DFT results

formula & symmetry & functional & result \\
\hline
ZrIrGe & Pnma & rev-vdW-DF2 & unit cell volume 202.7 Å³; number of formula units Z 4 \\
MnAuGa & Immm & r2SCAN & unit cell volume (Z = 4) 195.2 Å³; volume per atom 16.27 Å³ \\
HgIn$_{2}$TeSe$_{3}$ & Cm & HSE06 & unit cell volume 437.8 Å³; number of atoms in the cell 14 \\
PdSeICl & P-1 & rev-vdW-DF2 & unit cell volume (Z = 2) 207.1 Å³ \\
TiTaNb$_{2}$ & P4mm & MACE-MPA-0 (machine-learned potential) & unit cell volume 71.82 Å³; number of atoms in the cell 4 \\
Au$_{2}$CdGeSe$_{3}$Te & Cm & PBEsol & unit cell volume (Z = 2) 425.3 Å³; volume per atom 26.58 Å³ \\
cubic SrTiO3 & Pm-3m & r2SCAN+U & unit cell volume (5 atoms) 59.80 Å³; volume per atom 11.96 Å³ \\
ZrCuAl & P$\bar{6}$m2 & PET-MAD-S 1.6 (machine-learned potential) & unit cell volume (Z = 2) 101.5 Å³ \\